First-principles data

crystal	case	theory	(2-/3-) defect level above the top of the valence band [eV]	(2-/3-) defect level below the bottom of the conduction band [eV]
sinoite (Si2ON2)	N_Si	r2SCAN with HSE06 band edges	4.59	2.02